Calculations on YbReSi2O7 [C2] with r2SCAN shifted to the HSE06 gap yield a calculated absorption onset relative to the band gap of 0.04 eV, a direct absorption onset at α = 10 μm⁻¹ of 0.87 eV, a direct-transition absorption coefficient α(589 nm) of 1.4 per μm and an ideal solar cell efficiency for a 0.5 μm thick absorber with direct absorption only of 22.1 %.
Calculations on the Va_V defect in monoclinic strontium pyrovanadate [No. 12] (in the growth that favours it most) with r2SCAN with HSE06 band edges yield a defect formation enthalpy with the Fermi energy at midgap of 5.51 eV.
Calculations on cubic Bi3Al5O12 [No. 230] with r²SCAN yield a 1D u_rms(Bi) at 0 K of 0.033 Å, a 1D u_rms(Al) at 0 K of 0.043 Å and a 1D u_rms(O) at 0 K of 0.054 Å.
With r²SCAN, we obtain for tetragonal CaNiPN [No. 129] a bulk modulus K of 131 GPa.
With r2SCAN+rVV10, we obtain for SrCe4S8 [C2/m] a formation energy of -2.14 eV/atom.
With r2SCAN+rVV10, we obtain for the CoAl (110)–CaZrO3 (001) interface (remark: this method failed a lab check: a work of adhesion's change between two substrates) a separation work of 1.50 J m-2, an adhesion work (no more than twice the surface energy of the metal) of 1.50 J m-2 and a Young's contact angle of 116 degrees.
With r²SCAN, we obtain for tetragonal Sr2Pd4BiSb3 [No. 115] a Bi NQCC (absolute value) of 553 MHz and a highest ν_NQR(Bi) of 92.2 MHz.
Calculations on tetragonal YSc4In15 [No. 123] with r²SCAN yield an Y 4d partial density of states at the Fermi level per eV per Y atom of 0.51, a Sc 3d partial density of states at the Fermi level per eV per Sc atom of 0.70, an In 5s partial density of states at the Fermi level per eV per In atom of 0.12 and an In 5p partial density of states at the Fermi level per eV per In atom of 0.24.
With GGA-PBEsol, we obtain for orthorhombic BaPdS2 [No. 63] a formation energy of -1.28 eV/atom.
Calculations on the LaScO3/Pb0.5Ba0.5TiO3 heterojunction, (001) orientation, at the in-plane lattice constant of Pb0.5Ba0.5TiO3 with a dielectric-dependent hybrid + SOC (remark: this method failed a lab check: barrier for electrons) yield a CBO (second layer relative to the first layer) of -2.873 eV.
With r²SCAN, we obtain for RuV4S8 [P63/mmc] a cell volume per atom of 15.9 A^3/atom.
Calculations on the S_i defect in monoclinic GeSiS3 [No. 14] (in the growth that favours it most) with r2SCAN+rVV10 with HSE06 band edges (remark: further charges may be stable) yield a formation energy E_f of the defect with charge +2 for a Fermi level at the top of the valence band of 0.49 eV, a formation energy E_f of the defect with charge +1 for a Fermi level at the top of the valence band of 1.34 eV, a formation energy E_f of the defect with charge 0 for a Fermi level at the top of the valence band of 1.61 eV and a formation energy E_f of the defect with charge -2 for a Fermi level at the top of the valence band of 4.10 eV.